Calculations on tetragonal Co$_2$Ni$_3$Cu (P4/mmm) with r²SCAN yield an energy above hull of 30 meV/atom, a cohesive energy of 4.54 eV/atom, a states at Fermi level of 0.72 per eV per atom, an unenhanced Sommerfeld coefficient of 10.20 mJ/(mol K²) and a density of 9.24 g/cm³.

Calculations on amorphous SiO$_{1.69}$N$_{0.21}$ with r²SCAN+rVV10 (remark: a learned potential made the glass; the cells have voids) yield a vibrational entropy at 300 K of 1.60 k_B per atom and a zero-point energy of 106 meV/atom.

Calculations on orthorhombic SrIrIn$_4$ (Pmma) with r²SCAN yield an energy above hull of 0.0 meV/atom, a cohesive energy of 3.57 eV/atom, a states at Fermi level of 0.23 per eV per atom, an unenhanced Sommerfeld coefficient of 3.30 mJ/(mol K²), a density of 8.44 g/cm³ and a formation energy with spin-orbit coupling of -0.478 eV/atom.

With r²SCAN+U, we obtain for Ba7Cr(BO3)6 (P-1) a vibrational entropy (50 K) of 80 J/(mol K), a vibrational entropy (100 K) of 227 J/(mol K), a vibrational entropy (200 K) of 486 J/(mol K), a vibrational entropy (298 K) of 688 J/(mol K), a vibrational entropy (600 K) of 1130 J/(mol K) and a vibrational entropy (1000 K) of 1504 J/(mol K).

With r²SCAN, we obtain for hexagonal NaNbS$_2$ (P6$_3$/mmc) an isochoric heat capacity (50 K) of 12.0 J/(mol K), an isochoric heat capacity (100 K) of 42.0 J/(mol K), an isochoric heat capacity (200 K) of 76.0 J/(mol K), an isochoric heat capacity (298 K) of 87.6 J/(mol K), an isochoric heat capacity (600 K) of 96.4 J/(mol K) and an isochoric heat capacity (1000 K) of 98.4 J/(mol K).

Calculations on rhombohedral Cs$_3$Ho$_2$Br$_9$ (R-3c) with r²SCAN+rVV10 yield an isochoric heat capacity (50 K) of 221 J/(mol K), an isochoric heat capacity (100 K) of 298 J/(mol K), an isochoric heat capacity (200 K) of 335 J/(mol K), an isochoric heat capacity (298 K) of 343 J/(mol K), an isochoric heat capacity (600 K) of 347 J/(mol K) and an isochoric heat capacity (1000 K) of 349 J/(mol K).

With r²SCAN, we obtain for Ni3Au2Sn2 (R-3m) an energy above hull of 103 meV/atom, a cohesive energy of 3.95 eV/atom, a states at Fermi level of 0.45 per eV per atom, an unenhanced Sommerfeld coefficient of 7.42 mJ/(mol K²), a density of 12.2 g/cm³ and a formation energy with spin-orbit coupling of -0.056 eV/atom.

With PBEsol+DMFT, we obtain for SrPdAuSi2 (F222) an electronic heat capacity coefficient γ of 4.790 mJ/(mol K²).

With r²SCAN, we obtain for orthorhombic AgMnTaS$_4$ (Imma) an energy above hull of 27 meV/atom, a cohesive energy of 4.57 eV/atom, a states at Fermi level of 0.23 per eV per atom, an unenhanced Sommerfeld coefficient of 3.78 mJ/(mol K²), a density of 5.46 g/cm³ and a formation energy with spin-orbit coupling of -0.869 eV/atom.

Calculations on monoclinic Tl$_3$Pb$_2$CrSe$_6$ (C2/m) with r²SCAN+rVV10 yield an energy above hull of 52 meV/atom, a cohesive energy of 3.30 eV/atom, a states at Fermi level of 0.34 per eV per atom, an unenhanced Sommerfeld coefficient of 9.5 mJ/(mol K²), a density of 8.09 g/cm³ and a formation energy with spin-orbit coupling of -0.476 eV/atom.

With r²SCAN, we obtain for Fe3IrAl4 (Pmmm) an energy above hull of 88 meV/atom, a cohesive energy of 4.83 eV/atom, a states at Fermi level of 0.52 per eV per atom, an unenhanced Sommerfeld coefficient of 9.76 mJ/(mol K²), a density of 7.58 g/cm³ and a formation energy with spin-orbit coupling of -0.390 eV/atom.

Calculations on tetragonal Sc$_5$AgIn$_4$ (P4/mmm) with r²SCAN yield an energy above hull of 17 meV/atom, a cohesive energy of 3.75 eV/atom, a states at Fermi level of 0.61 per eV per atom, an unenhanced Sommerfeld coefficient of 14.3 mJ/(mol K²) and a density of 6.01 g/cm³.

Calculations on hexagonal La$_5$Sn$_3$Se (P6$_3$/mcm) with r²SCAN yield an energy above hull of 0.0 meV/atom, a cohesive energy of 4.79 eV/atom, a states at Fermi level of 0.47 per eV per atom, an unenhanced Sommerfeld coefficient of 9.90 mJ/(mol K²), a density of 6.46 g/cm³ and a formation energy with spin-orbit coupling of -1.238 eV/atom.

Calculations on rhombohedral GaSn$_2$ (R-3m) with r²SCAN yield an energy above hull of 132 meV/atom, a cohesive energy of 2.99 eV/atom, a states at Fermi level of 0.43 per eV per atom, an unenhanced Sommerfeld coefficient of 3.06 mJ/(mol K²), a density of 7.00 g/cm³ and a formation energy with spin-orbit coupling of 0.134 eV/atom.

With r²SCAN, we obtain for AuGaGe (P63mc) an energy above hull of 93 meV/atom, a cohesive energy of 3.43 eV/atom, a states at Fermi level of 0.25 per eV per atom, an unenhanced Sommerfeld coefficient of 1.74 mJ/(mol K²), a density of 8.97 g/cm³ and a formation energy with spin-orbit coupling of -0.064 eV/atom.

Calculations on rhombohedral BaIrZnIn (R3m) with r²SCAN yield an energy above hull of 112 meV/atom, a cohesive energy of 3.62 eV/atom, a states at Fermi level of 0.69 per eV per atom, an unenhanced Sommerfeld coefficient of 6.52 mJ/(mol K²), a density of 8.09 g/cm³ and a formation energy with spin-orbit coupling of -0.350 eV/atom.

Calculations on Rb3Tl2NpSe6 (C2/m) with r²SCAN+rVV10 yield an energy above hull of 79 meV/atom, a cohesive energy of 3.42 eV/atom, a states at Fermi level of 0.42 per eV per atom, an unenhanced Sommerfeld coefficient of 11.9 mJ/(mol K²), a density of 6.14 g/cm³ and a formation energy with spin-orbit coupling of -1.048 eV/atom.

Calculations on tetragonal Pd$_2$CuAl$_3$ (P4/mmm) with r²SCAN yield an energy above hull of 25 meV/atom, a cohesive energy of 4.49 eV/atom, a states at Fermi level of 0.26 per eV per atom, an unenhanced Sommerfeld coefficient of 3.72 mJ/(mol K²) and a density of 7.17 g/cm³.

With r²SCAN, we obtain for Zr5InSi3 (P63/mcm) an energy above hull of 201 meV/atom, a cohesive energy of 5.62 eV/atom, a states at Fermi level of 0.83 per eV per atom, an unenhanced Sommerfeld coefficient of 17.46 mJ/(mol K²) and a density of 6.29 g/cm³.

Calculations on triclinic NaCuZr$_2$F$_{11}$ (P-1) with r²SCAN yield an isochoric heat capacity (50 K) of 76 J/(mol K), an isochoric heat capacity (100 K) of 166 J/(mol K), an isochoric heat capacity (200 K) of 270 J/(mol K), an isochoric heat capacity (298 K) of 315 J/(mol K), an isochoric heat capacity (600 K) of 357 J/(mol K) and an isochoric heat capacity (1000 K) of 368 J/(mol K).

Calculations on TiTe4 (P4/mcc) with r²SCAN yield a lowest optical phonon at the zone centre (negative if imaginary) of 58.57 cm⁻¹, a mean linear thermal expansion coefficient at 300 K of 15.30 10⁻⁶/K, a mean Grüneisen parameter at 300 K of 1.024, a heat capacity at constant pressure at 300 K of 123.40 J/(mol K) and an entropy at 298.15 K of 210.05 J/(mol K).

With r²SCAN, harmonic, at constant volume, we obtain for Zr3N4 (C2/m) a harmonic heat capacity at 298 K by r2SCAN of 131.6 J/(mol K).

Calculations on SrRh2As2 (I4/mmm) with PBEsol+DMFT yield an electronic heat capacity coefficient γ of 8.675 mJ/(mol K²).

Calculations on orthorhombic ordered Sc$_{0.5}$In$_{0.25}$Al$_{0.25}$N (Cmmm) with PBEsol yield a lowest optical phonon at the zone centre (negative if imaginary) of 137.2 cm⁻¹, a mean linear thermal expansion coefficient at 300 K of 9.277 10⁻⁶/K, a mean Grüneisen parameter at 300 K of 1.965, a heat capacity at constant pressure at 300 K of 39.32 J/(mol K) and an entropy at 298.15 K of 34.82 J/(mol K).